DFT results

crystal & symmetry & system & functional & remark & result \\
\hline
α-molybdenum disilicide & I4/mmm, #139 & - & r2SCAN & - & net magnetic moment 0.00 μB per atom \\
C$_{22}$H$_{30}$N$_{12}$O$_8$Zn & P-1, #2 & - & r2SCAN+rVV10 & - & mean electron effective mass 11.00 electron masses \\
Hf$_6$FeSn$_2$ & P-62m, #189 & - & r2SCAN & - & mean Bader charge (Hf) 0.91 e; mean Bader charge (Fe) -2.18 e; mean Bader charge (Sn) -1.65 e \\
ScCrMn & Amm2, #38 & start: PBEsol & G0W0@PBEsol & - & lifetime of electrons at 2 eV by G0W0 from PBEsol 4.7 fs; inelastic mean free path of electrons at 2 eV by G0W0 from PBEsol 0.6 nm; lifetime of holes at 2 eV by G0W0 from PBEsol 2.8 fs; inelastic mean free path of holes at 2 eV by G0W0 from PBEsol 0.3 nm; inelastic mean free path of electrons at 5 eV by G0W0 from PBEsol 0.3 nm \\
CaPtAs & P-6m2 & - & r2SCAN & - & states at the Fermi level 0.52 per eV per atom \\
SrMg$_2$ & Fd-3m, #227 & - & r2SCAN & - & states at the Fermi level per eV per atom of its element (Sr 4d) 1.26 \\
ScGa7N8 & Cm & (001) surface, ending in ScGaN2 over Ga2N2, from the bulk band edges & r2SCAN & - & surface ionization energy 4.41 eV \\
RbLiCrO$_4$ & P6$_3$, #173 & - & r2SCAN & without LO-TO splitting & highest zone-center phonon frequency 991 cm⁻¹ \\
Cr$_5$NiIr$_6$ & Immm, #71 & - & r2SCAN & - & resistivity times mean free path along worst axis 20.8 ×10⁻¹⁶ Ω m² \\
MnFeSi$_4$ & P4/mmm, #123 & - & r2SCAN+SOC & - & magnetic anisotropy constant -0.29 MJ/m³; magnetic anisotropy energy -0.13 meV per magnetic atom; spin magnetisation 0.14 T \\
Fe$_7$Al$_3$ & R-3m, #166 & - & r2SCAN & - & calculated band gap 0.00 eV \\
Sc$_{11}$Nb$_3$O$_{24}$ & P1, #1 & Sc self-interstitial, in the growth that favours it most & r2SCAN with HSE06 band edges & - & formation energy with Fermi level in mid gap -0.13 eV \\
Ir$_3$Rh$_2$ & I4/mmm, #139 & neutral Ir vacancy (next to 4 Ir and 8 Rh), 25-atom cell, Rh-rich & HSE06 & doubtful: it includes the strain energy of another functional's geometry & formation energy 1.75 eV \\
V$_5$Se$_8$ & C2/m, #12 & - & revTPSS & - & density 6.06 g/cm³; states at Fermi level 0.42 per eV per atom \\
amorphous aluminum magnesium silicon oxide (Al$_{0.57}$Mg$_{0.33}$Si$_{0.1}$O$_{1.385}$) & - & - & r2SCAN+rVV10 & a learned potential made the glass & mean Born charge (Al) 2.66 e; mean Born charge (Mg) 2.03 e; mean Born charge (O) -1.80 e; mean Born charge (Si) 3.08 e \\
CoRuAu$_2$ & I-4m2, #119 & on the lattice of RuRhAu2 & OFR2 & - & density of states within about 0.2 eV of the Fermi level 0.905 states/eV per atom; mean Fermi velocity 2.953 10⁵ m/s; spin polarisation near the Fermi level -46.10 %; largest spin moment on one atom 2.025 μB \\
Co$_3$ZnIn$_2$ & P4/mmm, #123 & - & r2SCAN & With all its spins parallel, the crystal lies 21 meV per spin above this order in r2SCAN, which is far less than in the model. So its spins don't follow the model, and none of these values can be relied on & Curie Weiss temperature -991 K \\
SrPtF6 & R-3 & - & r2SCAN & - & elastic constant (C11) 24.6 GPa; elastic constant (C12) 7.9 GPa; elastic constant (C13) 14.6 GPa; elastic constant (C33) 38.2 GPa; elastic constant (C44) 19.7 GPa; elastic constant (C14) -6.8 GPa \\
ordered TiPdCuIn$_{0.5}$Ga$_{0.5}$ & P-4m2, #115 & - & r2SCAN & - & quadrupole coupling size (Cu) 3.50 MHz; highest NQR line (Cu) 1.93 MHz; field gradient Vzz (In) 0.98 ×10²¹ V/m²; field gradient's asymmetry (In) 0.00; quadrupole coupling size (In) 18.3 MHz; highest NQR line (In) 3.05 MHz \\
Hf4ZnSnN2 & P-6m2 & - & LDA+SOC & - & calculated band gap 0.00 eV \\
FeAlW2O8 & P-1 & - & r2SCAN+U & - & bulk over shear modulus 2.20; longitudinal sound speed 6.84 km/s; transverse sound speed 3.64 km/s; mean sound speed 4.07 km/s; Debye temperature 555 K; minimum lattice thermal conductivity 1.6 W/(m K) \\
KV$_5$S$_8$ & Cm, #8 & - & r2SCAN & - & nearest neighbours (V–S) 2.29 Å; nearest neighbours (K–S) 3.25 Å \\
crystalline Ti3WC4 on amorphous Al2O3 with 2 O/nm² between them & - & - & r2SCAN & a learned potential made the glass; this method failed its lab check & effective work function 5.262 eV \\
ordered Sr$_{1.5}$Ca$_{1.5}$Si$_5$ & C2, #5 & - & PET-OMat-S (machine-learned potential) & - & formation energy -0.34 eV per atom \\